Computed values

| formula | space group | method | remark | result |
|---|---|---|---|---|
| Cs₂Ce₂PaSe₆ | C2/m, no. 12 | r²SCAN+rVV10 | - | distance to the next valence band of its spin 1.80 eV; distance to the valence top of the other spin 0.21 eV |
| RbLi₂Bi | Pmmn, no. 59 | DFT-r2SCAN | - | highest zone-centre vibration of the computed cell 378.6 cm⁻¹ |
| Li7Ba2 | R-3m | DFT-r2SCAN | - | permittivity at 633 nm (ε1) -9.2; permittivity at 633 nm (ε2) 3.7 |
| Ba₂Fe₂OS₂F₂ | I4/mmm, no. 139 | DFT-r2SCAN | - | formation energy -2.36 eV per atom |
| AgHgAl₂O₄ | P6̄m2, no. 187 | vdW-DF-C09 | - | volume 11.7 Å³ per atom |
| amorphous Ge14Te78Se8 | - | r²SCAN+rVV10 | a learned potential made the glass; this method failed its lab check; its conductivities tend to be low | Allen-Feldman thermal conductivity (100 K) 0.122 W/(m K); Allen-Feldman thermal conductivity (150 K) 0.126 W/(m K); Allen-Feldman thermal conductivity (200 K) 0.127 W/(m K); Allen-Feldman thermal conductivity (250 K) 0.128 W/(m K); Allen-Feldman thermal conductivity (400 K) 0.129 W/(m K); Allen-Feldman thermal conductivity (500 K) 0.129 W/(m K) |
| NiWO4 | P2/c | Boltzmann equation in the hybrid HSE06 | - | share of the lattice thermal conductivity that is tunnelling between modes at 300 K by the Boltzmann equation in HSE06 3.89 %; mean width of the phonons, as a share of their frequency, in HSE06 at 300 K 1.8 % |
| Cu3Au(111) on LaAlO3(10−14) (rhombohedral perovskite structure) | - | r²SCAN+rVV10 | - | spacing 1.99 Å |
| BaZr₄Te₈ | R3̄m, no. 166 | r²SCAN+rVV10 | - | computed band gap with spin-orbit coupling 0.00 eV |
| Y₄GaAlO | Cmcm, no. 63 | DFT-r2SCAN | - | mean Bader basin volume (Y) 18.0 Å³; mean Bader basin volume (Ga) 39.3 Å³; mean Bader basin volume (Al) 40.9 Å³; mean Bader basin volume (O) 13.1 Å³ |
| AuCu₄In | P3m1, no. 156 | DFT-r2SCAN | - | density 10.69 g/cm³; mean distance to the nearest neighbour 2.604 Å; lattice constant a 2.854 Å; lattice constant c 12.46 Å; mean distance from the Cu site to its 12 nearest neighbours 2.734 Å |
| HfZrN₂ | Pmma, no. 51 | r²SCAN+SOC | - | density of states within about 0.2 eV of the Fermi level 0.262 states/eV per atom |